Simulation summary

tetragonal SrMgZnIn2 in I4mm; r2SCAN; energy above the convex hull: 102 meV per atom; cohesive energy: 2.28 eV atom⁻¹; DOS(EF): 0.41 per eV per atom; band value of the electronic specific heat coefficient: 4.85 mJ/(mol K²); volumetric mass density: 5.25 g/cc
cubic ordered TiTa0.5Nb0.5 in F-43m; r2SCAN; energy above the convex hull: 43 meV per atom; cohesive energy: 5.90 eV atom⁻¹; DOS(EF): 1.21 per eV per atom; band value of the electronic specific heat coefficient: 5.70 mJ/(mol K²); volumetric mass density: 8.66 g/cc; formation enthalpy with spin-orbit coupling: 0.039 eV atom⁻¹
Ba3FeO5 in Fmmm; r2SCAN+U; energy above the convex hull: 26 meV per atom; DOS(EF): 0.28 per eV per atom; band value of the electronic specific heat coefficient: 5.85 mJ/(mol K²); volumetric mass density: 5.84 g/cc
tetragonal vanadium disilicide (VSi2) in I4/mmm; r2SCAN; energy above the convex hull: 74 meV per atom; cohesive energy: 5.06 eV atom⁻¹; DOS(EF): 0.38 per eV per atom; band value of the electronic specific heat coefficient: 2.67 mJ/(mol K²); volumetric mass density: 4.72 g/cc; vs lab value: VSi2 (C40, P6222): density = 4.63 g/cm³; VSi2 (P6222): Sommerfeld coefficient = 6.06 mJ/(mol K²) (low-temperature specific heat)
monoclinic K3Cu8Te2S4 in C2/m; r2SCAN; energy above the convex hull: 3 meV per atom; cohesive energy: 3.52 eV atom⁻¹; DOS(EF): 0.27 per eV per atom; band value of the electronic specific heat coefficient: 10.9 mJ/(mol K²); volumetric mass density: 4.98 g/cc; formation enthalpy with spin-orbit coupling: -0.570 eV atom⁻¹
monoclinic NaTl2Cu2F6 in C2/m; r2SCAN; energy above the convex hull: 132 meV per atom; cohesive energy: 3.55 eV atom⁻¹; DOS(EF): 0.91 per eV per atom; band value of the electronic specific heat coefficient: 23.4 mJ/(mol K²); volumetric mass density: 6.34 g/cc; formation enthalpy with spin-orbit coupling: -1.851 eV atom⁻¹
hexagonal GdYPt4Sn2 in P-6m2; r2SCAN; energy above the convex hull: 1 meV per atom; cohesive energy: 5.73 eV atom⁻¹; DOS(EF): 0.43 per eV per atom; band value of the electronic specific heat coefficient: 8.16 mJ/(mol K²); volumetric mass density: 12.91 g/cc; formation enthalpy with spin-orbit coupling: -1.025 eV atom⁻¹
V5Ru6Ga in Cmmm; r2SCAN; energy above the convex hull: 15 meV per atom; cohesive energy: 5.72 eV atom⁻¹; DOS(EF): 0.70 per eV per atom; band value of the electronic specific heat coefficient: 19.8 mJ/(mol K²); volumetric mass density: 9.62 g/cc
hexagonal Hf3V2Ge3 in P63/mcm; r2SCAN; energy above the convex hull: 6 meV per atom; cohesive energy: 5.70 eV atom⁻¹; DOS(EF): 0.38 per eV per atom; band value of the electronic specific heat coefficient: 7.20 mJ/(mol K²); volumetric mass density: 10.52 g/cc; formation enthalpy with spin-orbit coupling: -0.696 eV atom⁻¹
hexagonal Hf3Rh2CuAl3 in P-62m; r2SCAN; energy above the convex hull: 4 meV per atom; cohesive energy: 5.72 eV atom⁻¹; DOS(EF): 0.25 per eV per atom; band value of the electronic specific heat coefficient: 5.31 mJ/(mol K²); volumetric mass density: 9.87 g/cc; formation enthalpy with spin-orbit coupling: -0.764 eV atom⁻¹
orthorhombic FePt4Zn3 in Pmma; r2SCAN; energy above the convex hull: 31 meV per atom; cohesive energy: 4.50 eV atom⁻¹; DOS(EF): 0.32 per eV per atom; band value of the electronic specific heat coefficient: 6.00 mJ/(mol K²); volumetric mass density: 15.13 g/cc; formation enthalpy with spin-orbit coupling: -0.500 eV atom⁻¹
rhombohedral VMn11Ga2Al2 in R-3m; r2SCAN; energy above the convex hull: 18 meV per atom; cohesive energy: 3.52 eV atom⁻¹; DOS(EF): 0.61 per eV per atom; band value of the electronic specific heat coefficient: 22.9 mJ/(mol K²); volumetric mass density: 6.09 g/cc
Sr4ZnIn2 in R-3m; r2SCAN; energy above the convex hull: 65 meV per atom; cohesive energy: 2.27 eV atom⁻¹; DOS(EF): 0.79 per eV per atom; band value of the electronic specific heat coefficient: 12.95 mJ/(mol K²); volumetric mass density: 4.11 g/cc
tetragonal SrAu2InGa in P4/nmm; r2SCAN; energy above the convex hull: 38 meV per atom; cohesive energy: 3.38 eV atom⁻¹; DOS(EF): 0.42 per eV per atom; band value of the electronic specific heat coefficient: 4.95 mJ/(mol K²); volumetric mass density: 9.49 g/cc; formation enthalpy with spin-orbit coupling: -0.615 eV atom⁻¹
tetragonal ZrIn in I41/amd; r2SCAN; energy above the convex hull: 43 meV per atom; cohesive energy: 4.44 eV atom⁻¹; DOS(EF): 0.40 per eV per atom; band value of the electronic specific heat coefficient: 1.88 mJ/(mol K²); volumetric mass density: 7.61 g/cc
MgMn2Pd9 in P4/mmm; r2SCAN; energy above the convex hull: 4 meV per atom; cohesive energy: 4.15 eV atom⁻¹; DOS(EF): 0.86 per eV per atom; band value of the electronic specific heat coefficient: 24.4 mJ/(mol K²); volumetric mass density: 10.1 g/cc
Sr8Ca2La in C2/m; r2SCAN; energy above the convex hull: 55 meV per atom; cohesive energy: 1.99 eV atom⁻¹; DOS(EF): 0.95 per eV per atom; band value of the electronic specific heat coefficient: 24.6 mJ/(mol K²); volumetric mass density: 2.65 g/cc
cubic CsCrN2 in Fd-3m; r2SCAN; energy above the convex hull: 0.0 meV per atom; cohesive energy: 4.01 eV atom⁻¹; DOS(EF): 0.25 per eV per atom; band value of the electronic specific heat coefficient: 2.36 mJ/(mol K²); volumetric mass density: 5.14 g/cc
orthorhombic VNi2P3 in Pmc21; r2SCAN; energy above the convex hull: 44 meV per atom; cohesive energy: 4.62 eV atom⁻¹; DOS(EF): 0.44 per eV per atom; band value of the electronic specific heat coefficient: 6.24 mJ/(mol K²); volumetric mass density: 5.94 g/cc
tetragonal NiIr in P4/mmm; r2SCAN; energy above the convex hull: 71 meV per atom; cohesive energy: 5.84 eV atom⁻¹; DOS(EF): 0.86 per eV per atom; band value of the electronic specific heat coefficient: 4.06 mJ/(mol K²); volumetric mass density: 16.72 g/cc; formation enthalpy with spin-orbit coupling: 0.033 eV atom⁻¹
La6PdIn3 in P21/m; r2SCAN; energy above the convex hull: 69 meV per atom; cohesive energy: 4.03 eV atom⁻¹; DOS(EF): 0.82 per eV per atom; band value of the electronic specific heat coefficient: 19.4 mJ/(mol K²); volumetric mass density: 6.97 g/cc
monoclinic Y4Ni2GaGe4 in C2/m; r2SCAN; energy above the convex hull: 12 meV per atom; cohesive energy: 4.86 eV atom⁻¹; DOS(EF): 0.32 per eV per atom; band value of the electronic specific heat coefficient: 8.2 mJ/(mol K²); volumetric mass density: 6.50 g/cc
tetragonal NbIr3Ga2 in P4/mmm; r2SCAN; energy above the convex hull: 39 meV per atom; cohesive energy: 6.15 eV atom⁻¹; DOS(EF): 0.28 per eV per atom; band value of the electronic specific heat coefficient: 3.96 mJ/(mol K²); volumetric mass density: 15.48 g/cc; formation enthalpy with spin-orbit coupling: -0.543 eV atom⁻¹
Ti4AuSi4 in C2/m; r2SCAN; energy above the convex hull: 47 meV per atom; cohesive energy: 5.20 eV atom⁻¹; DOS(EF): 0.47 per eV per atom; band value of the electronic specific heat coefficient: 10.08 mJ/(mol K²); volumetric mass density: 6.07 g/cc; formation enthalpy with spin-orbit coupling: -0.672 eV atom⁻¹